Task: estimate the DFT-r2SCAN result for LiTh₂Si₂ (P4/mbm).
Answer: interband ε2 (0.5 eV) 37, interband ε2 (0.75 eV) 28, interband ε2 (1 eV) 25, interband ε2 (1.25 eV) 23, interband ε2 (1.5 eV) 24 and interband ε2 (2 eV) 25

Task: estimate the DFT-r2SCAN result for Pd4Zn (Fdd2).
Answer: formation energy -0.23 eV/atom

Q: What does DFT-r2SCAN give for La2YCu2Al7 (R-3m)?
A: The width of hyperbolic range is 0.00 eV and the mean interband ε2 from 800 to 2500 nm is 39.

Task: estimate the DFT-PBEsol result for CsRbSr₂P₂ (P4mm) (using the CsRbSr₂As₂ cell parameters) (remark: doubtful).
Answer: mean electronic relative permittivity 6.014 and long-wavelength refractive index (mean over directions) 2.452